First-principles data

Formula; Space group; System; Functional; Remark; Calculated Eg [eV]
KTlO2; No. 166; -; PBE0@PBE; -; 2.77
ordered Sn0.75Si0.25; No. 156; under biaxial strain of -3% in the (0001) plane; HSE03; doubtful: the step to a band edge, which was taken from another method's bands, may not hold here; 0.00
Cs2MnFe2Se4; No. 72; -; r2SCAN; -; 0.92
TlLaSiS4; P21; -; r2SCAN; -; 3.03
Rb2KInF6; I4/m; -; r2SCAN; -; 6.36
tetragonal PbTiO3; P4mm; -; LAK; -; 2.36
half-Heusler TiNiSi; -; +2.4% strain along [001], no Poisson relaxation; GW (G0W0@PBE); -; 1.06
brannerite-type ThTi2O6; -; -; HSE06; -; 4.68